{"compound": "TaNbC", "space_group": "P-3m1", "method": "r2SCAN", "cell volume V [Å³]": 83.82, "number of formula units Z": 2, "volume per atom [Å³]": 13.97}
{"compound": "orthorhombic SnCd₂GeAs₄", "space_group": "No. 39", "method": "LDA", "cell volume V [Å³]": 829.1, "number of atoms in the cell": 32}
{"compound": "tetragonal NiMnAs", "space_group": "No. 131", "method": "r2SCAN", "cell volume V [Å³]": 89.46, "number of formula units Z": 2}
{"compound": "defect pyrochlore silver antimonate", "method": "r²SCAN+rVV10", "cell volume V [Å³]": 1078, "number of atoms in the cell": 80}
{"compound": "monoclinic In₆N₂AsPSb₂", "space_group": "No. 8", "method": "HSEsol", "cell volume V (24 atoms) [Å³]": 585.6, "volume per atom [Å³]": 24.40}
{"compound": "orthorhombic Ga₄P₃Sb", "space_group": "No. 38", "method": "PBE", "cell volume V [Å³]": 368.3, "number of formula units Z": 2}
{"compound": "rhombohedral ZrSnB₂O₆", "space_group": "No. 148", "method": "r2SCAN", "cell volume V (hexagonal axes) [Å³]": 364.5, "number of formula units Z": 3}
{"compound": "L12 zirconium trialuminide", "method": "r²SCAN+SOC", "cell volume V (Z = 1) [Å³]": 68.16}
{"compound": "tongbaite (chrome carbide)", "method": "revPBE+D3", "cell volume V (20 atoms) [Å³]": 169.4}
{"compound": "cubic Ge₇C", "space_group": "No. 215", "method": "r2SCAN", "cell volume V [Å³]": 158.2, "number of formula units Z": 1, "volume per atom [Å³]": 19.78}
{"compound": "ZrPdSn", "space_group": "F-43m", "method": "PBEsol", "cell volume V [Å³]": 250.9, "number of atoms in the cell": 12}
{"compound": "Ta2V3CN4", "space_group": "I4/mmm", "method": "PBEsol", "cell volume V (20 atoms) [Å³]": 189.1}
{"compound": "Ag2CdSnSe4", "space_group": "Fmm2", "method": "PBEsol", "cell volume V [Å³]": 872.1, "number of atoms in the cell": 32}
{"compound": "Sc4Se3Te3", "space_group": "R-3m", "method": "rev-vdW-DF2", "cell volume V (hexagonal axes) [Å³]": 798.9, "number of formula units Z": 3, "volume per atom [Å³]": 26.63}
{"compound": "trigonal AlGaNSb", "space_group": "No. 156", "method": "PBEsol", "cell volume V (Z = 1) [Å³]": 74.41, "volume per atom [Å³]": 18.60}
{"compound": "monoclinic Cd₂Mg₂SeTe₃", "space_group": "No. 6", "method": "r2SCAN", "cell volume V [Å³]": 261.1, "number of formula units Z": 1}
{"compound": "YCo2RhB2", "space_group": "Cmmm", "method": "r2SCAN", "cell volume V [Å³]": 138.5, "number of formula units Z": 2}
{"compound": "trigonal PtNbS₃Se", "space_group": "No. 156", "method": "rVV10", "cell volume V (Z = 1) [Å³]": 122.0}
{"compound": "rhombohedral Th₃SbAs₃", "space_group": "No. 161", "method": "r²SCAN+rVV10", "cell volume V (hexagonal axes, 42 atoms) [Å³]": 1100, "volume per atom [Å³]": 26.19}
{"compound": "Na4Br3Cl", "space_group": "Pm-3m", "method": "PET-MAD-S 1.6 (machine-learned potential)", "cell volume V [Å³]": 202.4, "number of atoms in the cell": 8}
{"compound": "orthorhombic Ga₆PAs₅", "space_group": "No. 21", "method": "PBEsol", "cell volume V (Z = 2) [Å³]": 532.9}
{"compound": "rhombohedral Nb₂MgC", "space_group": "No. 160", "method": "PBEsol", "cell volume V (hexagonal axes, 12 atoms) [Å³]": 188.8}
{"compound": "rhombohedral LiGeP", "space_group": "No. 160", "method": "PBEsol", "cell volume V (hexagonal axes) [Å³]": 166.2, "number of atoms in the cell": 9}
{"compound": "tetragonal GaNiTi", "space_group": "No. 107", "method": "optPBE-vdW", "cell volume V [Å³]": 83.97, "number of atoms in the cell": 6}
{"compound": "tetragonal CuRh₂Hf", "space_group": "No. 123", "method": "r2SCAN", "cell volume V (Z = 1) [Å³]": 58.17, "volume per atom [Å³]": 14.54}
{"compound": "jacutingaite (HgPt₂Se₃)", "method": "PET-OMat-S (machine-learned potential)", "cell volume V (Z = 2) [Å³]": 266.5}
{"compound": "rhombohedral BiCuSe₂", "space_group": "No. 166", "method": "PET-OMat-S (machine-learned potential)", "cell volume V (hexagonal axes, 12 atoms) [Å³]": 270.8}
{"compound": "tetragonal GeC₃", "space_group": "No. 115", "method": "PBE", "cell volume V [Å³]": 34.85, "number of formula units Z": 1}
{"compound": "Sc2Bi2Te3", "space_group": "R-3m", "method": "LDA", "cell volume V (hexagonal axes, 21 atoms) [Å³]": 611.7, "volume per atom [Å³]": 29.13}
{"compound": "cubic AgMn", "space_group": "No. 221", "method": "r²SCAN+rVV10", "remark": "not the ground state", "cell volume V [Å³]": 32.79, "number of formula units Z": 1}
{"compound": "calcium carbide-II", "method": "optB88-vdW", "cell volume V [Å³]": 193.1, "number of formula units Z": 4, "volume per atom [Å³]": 16.10}
{"compound": "rhombohedral BiYCa₂O₆", "space_group": "No. 148", "method": "r2SCAN", "cell volume V (hexagonal axes, Z = 3) [Å³]": 429.0}